Formula	Space group	Functional	Result
YPd2Cu	Fmmm	r²SCAN	cell volume V 271.1 Å³; number of atoms in the cell 16
δ-VPO5	-	vdW-DF3-opt1	conventional cell volume 695.1 Å³; number of formula units Z 8
Cs2CoMn2S4	C222	r²SCAN	unit cell volume 457.7 Å³; number of atoms in the cell 18
monoclinic Mn2HfSe4	P2/m	r2SCAN+rVV10	cell volume V 1691 Å³; number of formula units Z 11
monoclinic LaAcS4	Cm	r2SCAN+rVV10	unit-cell volume 323.0 Å³; number of formula units Z 2
tetragonal NaAg2BiTe4	I-42m	GGA-PBEsol	volume of the unit cell (16 atoms) 560.6 Å³
monoclinic Ag23InBAs7S32	Cm	HSE	cell volume V 2908 Å³; number of formula units Z 2
monoclinic YNiMn2O6	Pc	r2SCAN+U	unit cell volume (Z = 2) 206.4 Å³